Computed values

When SnPt2Ni8 (C2/m) is calculated with r2SCAN, the μ_Pt is 0.29 Bohr magnetons.
When Rb2BeVS4 (Fddd) is calculated with r2SCAN+rVV10, the μ_V is 0.94 Bohr magnetons.